With r2SCAN+U, we obtain for ZnNiPdO4 in Imma an electron occupation of the 3d subshell per zinc atom of 9.9, a VBM-referenced center of mass of the occupied Zn 3d partial DOS of -5.74 eV, an electron occupation of the 3d subshell per nickel atom of 8.2, a VBM-referenced center of mass of the occupied Ni 3d partial DOS of -2.96 eV, an electron occupation of the 4d subshell per palladium atom of 7.9 and a VBM-referenced center of mass of the occupied Pd 4d partial DOS of -4.72 eV.
Calculations on Cs3SbTe3 in R3m, No. 160 with r2SCAN yield a lowest zone-center optical phonon frequency (negative if imaginary) of 31.68 cm^-1.
Calculations on W7Mo in R-3m, No. 166 with r2SCAN yield an elongation of the Wulff polyhedron of 1, a degree of flatness of the equilibrium particle shape of 1, an area-averaged γ of the equilibrium crystal shape (ECS) of 3.59 J/m², an E_f of a 5 nm nanoparticle of 0.440 eV/atom and a sphericity of the equilibrium crystal shape of 0.96.
With r2SCAN, we obtain for O migration by the interstitial mechanism in ZnS (zinc-blende, charge -2) (remark: this method missed its lab check) a 3D migration barrier of 1.76 eV.
With r2SCAN on a learned potential's paths, we obtain for lithium vacancy (V(Li)) diffusion in Li2TaNbO6 in R3, No. 146 (ion charge: 1, path: the easiest) an E_mig of 1.30 eV.
With SCAN, we obtain for Ga2NAs in P3m1 (+1% biaxial strain in the (0001) plane) a volume per atom of 16.9 Å³ per atom.
Calculations on CsPuSnCl6 in C2, No. 5 with r2SCAN+rVV10 shifted to the HSE06 gap yield an optical absorption edge at 1 μm⁻¹ (direct transitions only) of 4.87 eV, a theoretical absorption onset energy minus bandgap of 1.40 eV, an optical absorption edge at 10 μm⁻¹ (direct transitions only) of 6.02 eV, a coefficient of direct absorption for 589 nm light of 0.00 per μm and a photovoltaic efficiency limit of a 0.5 μm film from direct optical transitions of 0.2 %.
With r2SCAN, we obtain for V3W4Cr in P4/mmm, No. 123 a ρλ along the worst axis of 11.5 ×10⁻¹⁶ Ω m².
Calculations on HgZn4S3Se2 in Imm2 with LDA yield a theoretical widest band gap in the vicinity of the Fermi level of 0.754 eV and a theoretical occupied-unoccupied gap of 0.754 eV.
With r2SCAN, we obtain for Hf2ZrVO8 in P-42m, No. 111 a theoretical E_gap of 0.44 eV.
Calculations on Ni3Pt in Cmmm with r2SCAN yield a theoretical band gap with SOC of 0.00 eV.
With r2SCAN, we obtain for Sr2AgZn3 in Fmmm an absorption cross section per unit volume of a small sphere in water from 400 to 700 nm of 27 μm²/μm³ and an absorption cross section per unit volume of a small sphere in water from 700 to 1350 nm of 7.1 μm²/μm³.
With r2SCAN+rVV10, we obtain for Cu2Nb3S6 in P3m1 a spin polarisation of the current of -1 %.
Calculations on HgCd2Zn2Se5 in I-4m2, No. 119 with r2SCAN yield a highest principal lattice thermal conductivity (LTC) at 300 K from an r2SCAN phonon BTE calculation of 1.51 W m⁻¹ K⁻¹.
With Boltzmann equation in PET-OMat, on a structure that the potential relaxed and DFT didn't, we obtain for MnPdPt2O6 in Cmmm, No. 65 (temperature: 300) (remark: without scattering by spins) a MLIP-BTE ⟨κ_lat⟩ at 300 K of 30.92 W m⁻¹ K⁻¹, a highest principal lattice thermal conductivity at 300 K from the Peierls–Boltzmann equation with a machine-learned force field of 45.03 W m⁻¹ K⁻¹, a min. principal κ_L (300 K, BTE, MLIP) of 19.39 W m⁻¹ K⁻¹, a κ_L anisotropy (max/min) at 300 K from the phonon BTE with an ML potential of 2.32, an average lattice thermal conductivity without isotope scattering at 300 K from the Boltzmann transport equation with a machine-learned interatomic potential of 31.51 W m⁻¹ K⁻¹ and a MLIP lattice thermal conductivity in the a direction at 300 K from the phonon BTE of 28.34 W m⁻¹ K⁻¹.
With MACE-MPA-0 (machine-learned potential), we obtain for NaAgGa2Se4 in I-42m, No. 121 a shear modulus (VRH average) of 12.09 GPa, a polycrystalline Young's modulus (Hill) of 32.90 GPa, an elastic tensor component C11 of 47.35 GPa, an elastic tensor component C12 of 34.44 GPa, an elastic tensor component C13 of 31.86 GPa and an elastic tensor component C33 of 66.44 GPa.
Calculations on In3GaSbAs3 in Amm2, No. 38 with SCAN0 yield a volume per atom of 27.7 Å³ per atom.
With LDA, we obtain for Cd5OS4 in I-4m2, No. 119 a lowest zone-center optical phonon frequency (negative if imaginary) of 36.77 cm^-1.
With r2SCAN, we obtain for YNiPdSn in F-43m, No. 216 a wavelength of the dip in reflectivity of 400 nm and a reflectivity at the bottom of the spectral dip of 29 %.
With r2SCAN, we obtain for Li6Zr2O7 in C2/c, No. 15 an electron DOS effective mass of 1.9 mₑ, an effective conduction band density of states (300 K) of 6.8e+19 per cm³, a CB1–CB2 separation of 0.00 eV, an effective mass of a hole (m*_h) of 2.3 mₑ, a m_h* (DOS) of 2.6 mₑ and an effective density of states at the valence band edge at 300 K of 1.1e+20 per cm³.
Calculations on YZrAg6 in Pmm2, No. 25 with r2SCAN yield a bandwidth of hyperbolic dispersion of 0.00 eV and an average interband ε₂ between 800 and 2500 nm of 35.
Calculations on Zr5CAs3 in P63/mcm with r2SCAN yield a distance between the nearest zirconium and carbon atoms of 2.33 Å and a distance between the nearest zirconium and arsenic atoms of 2.78 Å.
Calculations on Pt5ZnBi in P4/mmm, No. 123 with r2SCAN yield a bulk elastic modulus of 179 GPa.
Calculations on Ca2Mg(BO3)2 in C2/m with r2SCAN yield a hydrostatic pressure coefficient of the energy gap of 23.7 meV/GPa, a theoretical bandgap volume deformation potential α_V of -2.85 eV, a theoretical V(∂E_g^dir/∂V) of -3.13 eV and a hydrostatic bulk modulus of 120 GPa.